Simulation summary

Compound  Symmetry  Functional  Result
Nd2Ni12P7  P-6  r2SCAN meta-GGA  volume of the unit cell 263.8 Å³; number of formula units Z 1; volume per atom 12.56 Å³
rubidium iodide  P6_3/mmc  rev-vdW-DF2  volume of the unit cell 246.0 Å³; number of atoms in the cell 4; volume per atom 61.49 Å³
VS3O9  Cc  r2SCAN+U  volume of the unit cell 718.1 Å³; number of atoms in the cell 52
ZnAl3C3  R3m  DFT (PBEsol)  volume of the unit cell (hexagonal axes) 244.8 Å³; number of formula units Z 3